First-principles data

## hexagonal ordered Ge$_{0.5}$Si$_{0.5}$C (space group P$\bar{6}$m2, No. 187), at 3 GPa
r²SCAN+D3(BJ) results
computed band gap: 1.54 eV

## monoclinic Mg$_{6}$HfZr$_{2}$In$_{3}$ (space group C2/m, No. 12)
HSE06 results
computed band gap: 0.00 eV

## TaSe$_{2}$, two-dimensional structure, two layers, parallel, Se over Ta
r²SCAN+rVV10 results
computed band gap: 0.00 eV

## Fr3(B12H12)Cl (space group R-3m)
r2SCAN results
computed band gap: 5.28 eV

## monoclinic Ta$_{2}$NbN$_{3}$ (space group Cm, No. 8)
PBEsol results
computed band gap: 0.00 eV

## tetragonal Ru$_{2}$CoAl$_{2}$(101) (space group I4/mmm, No. 139), 9.0 Å film
HSE06 results
computed band gap: 0.00 eV

## monoclinic K$_{2}$Li$_{2}$PuS$_{4}$ (space group C2/m, No. 12)
HSE06 results
computed band gap: 2.08 eV

## tetragonal BiNpN (space group P4/nmm, No. 129)
HSE06 results
computed band gap: 0.00 eV

## trigonal Zr$_{6}$CN (space group P$\bar{3}$1c, No. 163)
r2SCAN results
computed band gap: 0.00 eV

## tetragonal MgCrRh$_{14}$ (space group P4/mmm, No. 123)
r2SCAN results
computed band gap: 0.00 eV

## RbTl3I4 (space group Cmmm)
HSE06 results
computed band gap: 3.15 eV

## tetragonal In$_{2}$TaCl$_{6}$ (space group I4/mmm, No. 139)
r²SCAN+rVV10 results
computed band gap: 0.23 eV